First-principles data

hybrid DFT (HSE06) run on TeSe2 (space group R-3m, #166) finished: high-frequency dielectric constant = 15.9, n = 3.98, birefringence Δn = 1.983, normal-incidence reflectance below the band gap = 0.358, electronic polarizability αe = 18.2 Å³ per formula unit
DFT (r2SCAN) run on Ca-Pd-Ag-Au compound CaPdAgAu (space group I-4m2, #119) finished: colour parameter L* = 76, CIELAB red-green coordinate a* = 5, CIE b* = 6, chroma C* = 8
r²SCAN+rVV10 run on thallium cerium neptunium sulfide (Tl3Ce3NpS8) (space group R-3m, #166) finished: m(Np) = 2.98 μB
r²SCAN+rVV10 with HSE06 band edges run on Ag2HgSnS4 (space group I-42m), S vacancy (remark: further charges may be stable) finished: (+2/0) transition level above the valence band = 0.29 eV, (+2/0) transition level below the conduction band = 0.67 eV
DFT (r2SCAN) run on hafnium tin carbide (Hf6SnC) (space group R-3, #148) finished: volume per atom = 20.1 Å3/atom
r²SCAN with HSE06 band edges run on aluminum nitride (AlN), Al_i, in the growth that favours it most finished: midgap formation energy = 5.98 eV
hybrid DFT (HSE06) run on Sc4Te5S (space group C2/m) finished: calculated band gap in the presence of spin-orbit coupling = 0.00 eV
r²SCAN+rVV10 run on Tl2ZrI2Cl4 (space group C2/m, #12) finished: volume per atom = 31.6 Å3/atom